Computed values

- ordered Cd0.6Hg0.4S (space group Imm2): CHGNet 0.3.0+D3(BJ) (machine-learned potential) mean atomic volume 25.6 Å³ per atom
- barium hexafluoroarsenate (Ba(AsF6)2) (space group P1): DFT (r2SCAN) (remark: signs depend on the cell's orientation) SHG coefficient d22 0.40 pm/V, SHG coefficient d16 -0.27 pm/V, SHG coefficient d14 -0.15 pm/V, SHG coefficient d23 -0.02 pm/V, SHG coefficient d33 0.02 pm/V, SHG coefficient d32 0.01 pm/V
- C8H18BBr2NO2 (space group P-1): r2SCAN+rVV10 B-site Vzz -1.55 ×10²¹ V/m², B-site field-gradient asymmetry parameter 0.35, magnitude of e²qQ/h at the B site 1.52 MHz, highest B NQR frequency 0.777 MHz, N-site Vzz -2.95 ×10²¹ V/m², N-site field-gradient asymmetry parameter 0.01
- C13H14N6O6 (space group P-1): r2SCAN+rVV10 ΔE(VB1–VB2) 0.00 eV
- Cr3Ge/Ge(001) interface: r2SCAN with HSE06 band edges ΦBn 0.523 eV, ΦBp 0.130 eV
- Zr4In2CN (space group P-3m1): DFT (r2SCAN) average Bader charge of Zr 1.54 e, average Bader charge of In -0.97 e, average Bader charge of C -2.23 e, average Bader charge of N -2.00 e
- La3Pd4Ge4 (lanthanum palladium germanide) (space group Immm): DFT (r2SCAN) intrinsic resistivity at 300 K 84.0 micro-ohm cm
- Mn3Ga intermetallic (space group I4/mmm): DFT (r2SCAN) theoretical density 6.76 g/cm^3, signed distance to the hull of all other phases (positive above) 9 meV atom⁻¹, cohesive energy per atom 3.29 eV atom⁻¹ [observed: density = 7184 kg/m³ (tetragonal, 300 K, from X-ray cell)]
- MnSnO4 (manganese tin oxide) (space group I-4m2): r2SCAN+U partial DOS of Mn 3d states at EF per eV and Mn atom 0.001, partial DOS of Sn 5s states at EF per eV and Sn atom 0.00, partial DOS of Sn 5p states at EF per eV and Sn atom 0.001, partial DOS of O 2p states at EF per eV and O atom 0.024
- NaPbIn2I6 (sodium lead indium iodide) (space group R3): r2SCAN+rVV10 E_form -0.72 eV atom⁻¹
- W2Pt4Ni3 (space group C2/m): DFT-PBEsol (remark: without LO-TO splitting) highest-frequency Γ mode without LO–TO splitting 236 cm⁻¹
- tribarium silicate (Ba3SiO5) (space group I4/mcm): DFT (r2SCAN) ⟨ε∞⟩ 3.60, mean static relative permittivity εs 22.1, mean polar phonon frequency 46 meV, mean phonon energy 38 meV
- ordered Zr4Al0.5In0.5 (space group P4/m): DFT (LDA) mean atomic volume 20.8 Å³ per atom
- BaP8 (barium phosphide) (space group P-1), calculated at 300 K: DFT (r2SCAN) frequency at which the normalised accumulated lattice thermal conductivity for 100 nm crystallites reaches 50% 53 cm⁻¹, frequency at which the normalised accumulated lattice thermal conductivity for 100 nm crystallites reaches 90% 166 cm⁻¹
- Li3AlN2 (space group Ia-3), interstitial N: r2SCAN with HSE06 band edges zero-phonon line for electron capture in charge state 0 1.35 eV, dFC (electron capture, initial charge state 0) 0.63 eV, mean phonon energy of the q → q − 1 electron-capture transition with q = 0 105 meV, Huang–Rhys factor S (lower bound, electron capture, q = 0) 6.0, classical ΔEb for nonradiative electron capture at charge 0 0.21 eV, PL peak position for radiative electron capture by the 0 charge state 0.72 eV
- Sr2ScGaTe5 (strontium scandium gallium telluride) (space group Cmc2_1): r2SCAN+rVV10 hull distance 16 meV atom⁻¹, cohesive energy per atom 4.04 eV atom⁻¹, theoretical density 5.38 g/cm^3, spin-orbit-corrected formation energy per atom -1.399 eV atom⁻¹
- K2In2Sb2O (space group C2/m): r2SCAN+rVV10 hole effective mass along b 0.16 m0, m* of holes at 7° from the c-axis 1.9 m0, hole effective mass at 7° from the a* axis 9.1 m0
- MgZn5Se6 (magnesium zinc selenide) (space group P3m1): N12 electron effective mass 0.12 m0
- FrRb2PtO4 (space group Immm): DFT (r2SCAN) calculated electronic band gap 1.01 eV
- K3Ce2HfSe6 (potassium cerium hafnium selenide) (space group C2/m): r2SCAN+rVV10 net magnetization 0.00 Bohr magnetons per atom
- RbLiBeBr4 (rubidium lithium beryllium bromide) (space group P2_1/m): r2SCAN+rVV10 hull distance 21 meV atom⁻¹, cohesive energy per atom 3.32 eV atom⁻¹, theoretical density 3.70 g/cm^3
- amorphous As26Se69S5: r2SCAN with HSE06's shift (remark: a learned potential made the glass) refractive index at 1550 nm 2.730
- C10H11ClN2OS (space group P-1): r2SCAN+rVV10 mean atomic volume 10.3 Å³ per atom
- Gd(OH)2I (space group P2_1/m): r2SCAN+rVV10 maximum sphere-projected spin moment 6.89 μ_B
- AgUVO6 (silver uranium vanadium oxide) (space group P2_1/c): DFT (r2SCAN) calculated minimum direct band gap 1.85 eV, calculated electronic band gap Eg with SOC included 1.58 eV
- GeO2(0001) (quartz type)/Sb(0001) interface: r2SCAN+rVV10 (remark: this method failed a lab check: a work of adhesion's change between two substrates) ideal work of separation 0.230 J/m², work of adhesion (capped at twice the metal surface energy) 0.225 J/m², θc 105 °
- Ac2SeTeCl2 (space group P-3m1): DFT (r2SCAN) mean atomic volume 29.8 Å³ per atom
- MgMnV5O12 (space group P1): r2SCAN+U 300 K effective density of valence-band states NV 2.8e+20 per cm³, energy separation to the next valence band of the same spin 0.39 eV, depth of the opposite-spin valence-band top below the VBM 2.59 eV
- monoclinic rubidium tantalate (space group C2/m), (001) slab: the study of adsorption in HSE06+D4 (starting from r2SCAN's structures) (remark: at this coverage) HSE06+D4 adsorption energy of hydrogen 1.13 eV
- Rh5Pt4 intermetallic (space group I4/mmm): DFT (r2SCAN) mean atomic volume 14.5 Å³ per atom
- Hf2MoAl3 intermetallic (space group R-3m): DFT (r2SCAN) worst-axis resistivity scaling figure of merit ρ0 × λ 18.8 ×10⁻¹⁶ Ω m²
- PbLa2I2 (space group P-3m1): hybrid DFT (HSE06) calculated minimum direct band gap 0.70 eV, calculated electronic band gap Eg with SOC included 0.12 eV, calculated lowest direct bandgap including spin-orbit interaction 0.55 eV